Computed values

Au2IBr [Cmme] by r²SCAN+rVV10 -> magnetic moment 0.00 μB per formula unit
In2Si [P-3] by DFT-r2SCAN -> magnetic moment 0.00 μB per formula unit